## Fe3Pd2Pt2 in C2/m
r2SCAN results
saturation magnetization: 1.27 T
Fermi-level spin polarization: -58 %

## HfNi12Zn2Ga in P4/mmm
r2SCAN results
saturation magnetization: 0.25 T
Fermi-level spin polarization: -65 %